formula & space group & method & result \\
\hline
Na4Fe7O12 & C2 & r²SCAN+U & net magnetization 1.13 μB/atom \\
MnNiSbTi & P4/nmm & r²SCAN+rVV10 & formation energy -0.33 eV/atom \\